Within HSE06 hybrid DFT, Cs2 K1 Mg2 Te4 Tl1 in Cm, No. 8 (strained +4.5% in shear between [100] and [010]) is found to have a calculated Eg of 2.3 eV.
F4 Mo1 O2 Rb2 in Cmc21, No. 36 was studied in r2SCAN meta-GGA, where its electron effective mass along [001] equals 36 mₑ, its electron effective mass along b equals 47 mₑ and its electron effective mass me* along the a direction equals 50 mₑ.
Within r2SCAN meta-GGA, Ba1 Ir1 Mg2 in Cmcm, No. 63 is found to have a density of states at the Fermi level of 0.56 per eV per atom.
ordered FeTe1.5Se0.5 in Pm, No. 6 was studied in r2SCAN meta-GGA, where its fractional change in magnetic moment per fractional change in volume equals 0.59 and its bulk modulus −V(∂P/∂V) equals 45.4 GPa.
Mo4 Nb1 Ti1 in Cmmm, No. 65 was studied in r2SCAN meta-GGA, where its width of the hyperbolic frequency range equals 0.00 eV and its mean imaginary part of the interband dielectric function from 800 to 2500 nm equals 44.
Within r2SCAN meta-GGA, Ge4 Li4 Pr3 in Immm, No. 71 is found to have a Tc (μ* = 0.10, no 4f moments) of 0.00 K and a Tc (μ* = 0.16, no 4f moments) of 0.00 K.
Electron transport in Ba2 Bi2 O5 in P21/c, No. 14 was studied in r2SCAN + SOC, where its Seebeck coefficient at room temperature and a carrier concentration of 1e+18 cm⁻³ equals -434 uV/K, its Seebeck coefficient at room temperature and a carrier concentration of 1e+19 cm⁻³ equals -242 uV/K, its Seebeck coefficient at room temperature and a carrier concentration of 1e+20 cm⁻³ equals -87 uV/K and its Seebeck coefficient at room temperature and a carrier concentration of 1e+21 cm⁻³ equals -21 uV/K.
Valence-band holes in O2 Sb2 Se3 Sr2 in C2/m, No. 12 was studied in HSE06 + SOC, where its Seebeck coefficient at room temperature and a carrier concentration of 1e+18 cm⁻³ equals 410 uV/K, its Seebeck coefficient at room temperature and a carrier concentration of 1e+19 cm⁻³ equals 219 uV/K, its Seebeck coefficient at room temperature and a carrier concentration of 1e+20 cm⁻³ equals 82 uV/K and its Seebeck coefficient at room temperature and a carrier concentration of 1e+21 cm⁻³ equals 31 uV/K.